DFT results

When Ga2HgS2Se2 in P1, No. 1 is calculated with HSE03, the calculated band gap is 2.00 eV.
We ran r2SCAN on AlCaOSc2 in P4/mmm, No. 123 and found that its calculated band gap is 0.00 eV.
We ran PBEsol on the (100) surface plane of Al7Ca3Mg2 in C2/m, No. 12 (9.2 Å thick film) and found that its calculated band gap is 0.00 eV.
When AlGa4In2Sb7 in R3m, No. 160 ((11-20) biaxial strain, ε = +1.5%) is calculated with r2SCAN, the calculated band gap is 0.00 eV.